Computed values

compound  space group  theory  remark  p-type pinning level above the valence band edge [eV]  depth of the n-type pinning level below E_C [eV]
brannerite-type CdV2O6  C2/m  r2SCAN with HSE06 band edges  -  1.62  0.35
ordered In₀.₇₅Al₀.₂₅As  P4̄3m, no. 215  r2SCAN+rVV10 with HSE06 band edges  -  -0.38  -0.76
scheelite-type BaWO4  I41/a  r2SCAN with HSE06 band edges  only lower bounds  1.34  0.79